SrMnSi2O6 [C2/c, no. 15] / r2SCAN+U / bulk over shear modulus 1.92 / longitudinal sound speed 6.96 km/s / transverse sound speed 3.86 km/s / mean sound speed 4.30 km/s / Debye temperature 557 K / minimum lattice thermal conductivity 1.5 W/(m K)
cubic PbTiO3(110) covered by cubic SiC2N4(110) / r2SCAN+rVV10 with HSE06 band edges / valence offset (film less substrate) -0.43 eV / conduction offset (film less substrate) 2.42 eV